IrPt2Rh (space group #25) by r2SCAN => plasma frequency 6.59 eV, rms Fermi velocity 4.39 ×10⁵ m/s, resistivity times mean free path 5.38 ×10⁻¹⁶ Ω m², lowest plasma frequency 5.90 eV, highest plasma frequency 6.96 eV, resistivity times mean free path along best axis 4.76 ×10⁻¹⁶ Ω m²